DFT results

At the r2SCAN level, cubic LiTi₂Ga (Fm3̄m) shows a formation enthalpy of -0.18 eV atom⁻¹.
According to PBEsol, hexagonal GaNbC₂ (P6₃mc) (remark: doubtful: the gap is so narrow that the bands may be inverted) has a conduction-band effective mass of 0.41 m_e.